DFT results

Sc2MgO [R-3m, no. 166] by DFT-r2SCAN => cell volume (hexagonal axes, Z = 3) 206.9 Å³, volume per atom 17.24 Å³
Mg12Hf11CrB47C [Cm, no. 8] by DFT-r2SCAN => cell volume 1397 Å³, number of atoms in the cell 144
LaZnGe [P63/mmc] by DFT-PBEsol => cell volume (6 atoms) 134.0 Å³, volume per atom 22.34 Å³
Mg3Hg2Te5 [R3m, no. 160] by DFT-r2SCAN => cell volume (hexagonal axes) 1034 Å³, number of formula units Z 3